Formula, Symmetry, Functional, Remark, Total spin moment [μB/formula unit]
SrTi3O4, Cmcm, r2SCAN+U, -, 0.00
TlTaO4, P2/c, r2SCANh, -, 0.00
Sc2CoAg, P4/mmm, HSE06 hybrid DFT, doubtful; other calculations of this phase find no net moment, 1.07
NNd3S3, Pnma, r2SCAN+rVV10, 4f moments left out, 0.00
Be12Sc, I4/mmm, r2SCAN meta-GGA, -, 0.00
AlOCl (aluminum oxide chloride), Pmmn, r2SCAN+rVV10, -, 0.00
Ga2NiSe4, P-3m1, r2SCAN+rVV10, -, 0.00
Ge2O7Sr3, I4/mmm, r2SCANh, -, 0.00
CaSnSr, Pnma, r2SCAN+rVV10, -, 0.00
Ti2Fe2In, P4/mbm, r2SCAN meta-GGA, doubtful; another spin order may be lower, 2.97
KLi2FeO3, Cmcm, PBE+U, -, 0.00
InAlSiS4, I222, r2SCAN meta-GGA, -, 0.00
CaLu2Ag2S5, Cm, r2SCAN meta-GGA, -, 0.00
Cs2CoF6, Fm-3m, r2SCAN+U, the magnetic order is undecided, 1.00
Co2NF, R3m, PBE+U, another spin order may be lower, 3.06
Cu2TeS3, Cc, r2SCAN meta-GGA, -, 0.00
AuMn2VO4, Pmmm, DFT-LDA, another spin order may be lower, 10.38
C2Nb3, R-3c, r2SCAN meta-GGA, -, 0.00
PtS8Sn2V, P2/m, rev-vdW-DF2, another spin order may be lower, 1.02
Bi2Sn2Te3, R-3m, rev-vdW-DF2, -, 0.00
Cr2Ni9Ir, P-1, r2SCAN meta-GGA, -, 4.87
LaGdN2, R-3m, r2SCAN meta-GGA, -, 7.0
Co2MnTa, Fm-3m, r2SCAN+rVV10, -, 5.99
Ga3AlP4, I-42m, r2SCAN meta-GGA, -, 0.00